{"formula": "rock-salt lithium chloride", "sg": "Fm-3m", "xc": "r2SCAN+D3(BJ)", "conventional cell volume [Å³]": 127.8, "number of atoms in the cell": 8}
{"formula": "InGaP2", "sg": "Pmm2", "xc": "OFR2", "conventional cell volume [Å³]": 74.78, "number of formula units Z": 1}